DFT results

At the r2SCAN meta-GGA level, pyrite-type MgSe2 in Pa-3 shows a gap slope with pressure of 12.2 meV/GPa, a theoretical gap slope with log volume of -0.67 eV, a theoretical least direct gap slope with log volume of 1.32 eV and a hydrostatic bulk modulus of 54.8 GPa.

According to r2SCAN+U, Ti2TaO6 in C2/m has a gap slope with pressure of -7.3 meV/GPa, a theoretical gap slope with log volume of 1.78 eV, a theoretical least direct gap slope with log volume of 1.64 eV, a log moment slope with log volume of 0.50 and a hydrostatic bulk modulus of 246 GPa.